Simulation summary

Crystal	Space group	Method	Dimensionless Fröhlich parameter α (electrons)	Large electron polaron binding energy [meV]	Fröhlich polaron mass for electrons [m0]	Hole Fröhlich coupling constant α	Fröhlich polaron binding energy for holes [meV]	Large-polaron mass m_pol (holes) [m0]
Pb2CdUO8	Pmmm	r²SCAN	1.61	86.3	0.934	2.46	138.2	3.317
β-TeO3	-	r²SCAN	1.49	106.9	0.709	4.31	321.9	11.998